Computed values

GGA-PBEsol run on Mg4Zn4S5Se3 (R3m) finished: volume of the unit cell (hexagonal axes) = 1058 Å³, number of formula units Z = 3, volume per atom = 22.05 Å³
HSE run on Zr2CrFe3 (R-3m) (remark: not the ground state; doubtful) finished: volume of the unit cell (hexagonal axes, Z = 3) = 300.4 Å³
HISS run on Au2InGaTe4 (I-42m) finished: volume of the unit cell = 497.1 Å³, number of formula units Z = 2
MACE-MPA-0 (machine-learned potential) run on Cd2ZnTe3 (Cmc21) finished: volume of the unit cell = 823.4 Å³, number of atoms in the cell = 24, volume per atom = 34.31 Å³
GGA-PBE run on TiO2 (Pnma) finished: volume of the unit cell (Z = 4) = 204.2 Å³
r²SCAN run on YZrV2Si2 (P4mm) finished: volume of the unit cell = 105.8 Å³, number of atoms in the cell = 6
PET-OMat-S (machine-learned potential) run on CaNi2Zn2 (I4/mmm) finished: volume of the unit cell (Z = 2) = 166.3 Å³
GGA-PBEsol run on zinc-blende GaP finished: volume of the unit cell (8 atoms) = 165.0 Å³, volume per atom = 20.62 Å³
r2SCAN+rVV10 run on Mg3NiSb (Pbam) finished: volume of the unit cell (Z = 8) = 804.4 Å³, volume per atom = 20.11 Å³
HSE run on MgZn2SeTeS (Cm) finished: volume of the unit cell (24 atoms) = 598.9 Å³
r²SCAN run on NiRhAuSn (F-43m) finished: volume of the unit cell (Z = 4) = 245.9 Å³
r²SCAN run on Gd2C (R-3m) finished: volume of the unit cell (hexagonal axes, Z = 3) = 212.4 Å³
r²SCAN run on Cs2NiVF6 (Fm-3m) finished: volume of the unit cell (Z = 4) = 602.8 Å³, volume per atom = 15.07 Å³
r²SCAN run on CsCu2Se3 (Cmcm) finished: volume of the unit cell (Z = 4) = 643.2 Å³, volume per atom = 26.80 Å³
revTPSS run on KAg2PS4 (I-42m) finished: volume of the unit cell (16 atoms) = 361.1 Å³
r²SCAN run on Y2VBiO8 (I-4m2) finished: volume of the unit cell (24 atoms) = 347.8 Å³, volume per atom = 14.49 Å³
r²SCAN run on LaMgPd2 (Fm-3m) finished: volume of the unit cell (16 atoms) = 338.7 Å³, volume per atom = 21.17 Å³
SevenNet-l3i5 (machine-learned potential) run on SrPbHfTiO6 (Pmm2) finished: volume of the unit cell (10 atoms) = 136.4 Å³
GGA-PBEsol run on Ba2HfS4 (I4/mmm) finished: volume of the unit cell = 372.1 Å³, number of formula units Z = 2
r2SCAN+rVV10 run on BaZrNbSe5 (C2/m) finished: volume of the unit cell (Z = 16) = 3574 Å³
GGA-PBEsol run on Ba2CoAuN (P4/mmm) finished: volume of the unit cell (5 atoms) = 112.4 Å³
GGA-PBEsol run on Pd3Ni3Ag2AuSn6 (R3) finished: volume of the unit cell (hexagonal axes) = 798.7 Å³, number of formula units Z = 3, volume per atom = 17.75 Å³
GGA-PBE run on rock-salt CrN (remark: not the ground state; doubtful) finished: volume of the unit cell = 71.30 Å³, number of atoms in the cell = 8
r²SCAN run on Ni2Te3 (R-3) finished: volume of the unit cell (hexagonal axes, Z = 6) = 639.8 Å³